Calculated properties

CdPb4S2Se3 (#166) by PET-OMat-S (machine-learned potential) -> conventional cell volume (hexagonal axes, Z = 3) 825.2 Å³
VTaNb (#74) by r2SCAN meta-GGA -> conventional cell volume (Z = 4) 203.4 Å³, volume per atom 16.95 Å³
K3SbSe4 (R3c) by DFT (PBEsol) -> conventional cell volume (hexagonal axes) 1512 Å³, number of formula units Z 6
CdBeSe2 (#5) by PET-MAD-S 1.6 (machine-learned potential) -> conventional cell volume (Z = 2) 179.5 Å³
OsFeCa2O6 (#11) by r²SCAN+U -> conventional cell volume 228.2 Å³, number of atoms in the cell 20
AlB2-type ScB2 (P6/mmm) by r2SCAN meta-GGA -> conventional cell volume 30.30 Å³, number of formula units Z 1, volume per atom 10.10 Å³
ScLa3Se4O4 (#5) by DFT (PBEsol) -> conventional cell volume 456.6 Å³, number of formula units Z 2, volume per atom 19.03 Å³
GaBPSb (I212121) by HSE06 hybrid DFT -> conventional cell volume 301.2 Å³, number of formula units Z 4, volume per atom 18.83 Å³
Sn3Sr5 (#140) by r2SCAN meta-GGA -> conventional cell volume (32 atoms) 1218 Å³
Bi10Hg4Pt9Pd4 (#2) by r²SCAN+rVV10 -> conventional cell volume (54 atoms) 1175 Å³
YGaAlN3 (Cm) by revPBE -> conventional cell volume (Z = 4) 320.9 Å³, volume per atom 13.37 Å³
Rh2MgSi2 (#139) by r2SCAN meta-GGA -> conventional cell volume 155.5 Å³, number of formula units Z 2
Al2CO (#166) by WC -> conventional cell volume (hexagonal axes) 239.9 Å³, number of atoms in the cell 24
Ga5P4As (#119) by DFT (PBE) -> conventional cell volume 427.8 Å³, number of formula units Z 2
Nb3InPb2O10 (#26) by r2SCAN meta-GGA -> conventional cell volume 484.2 Å³, number of atoms in the cell 32, volume per atom 15.13 Å³
Sn2CuCoAu4 (#107) by DFT-LDA -> conventional cell volume (Z = 2) 266.8 Å³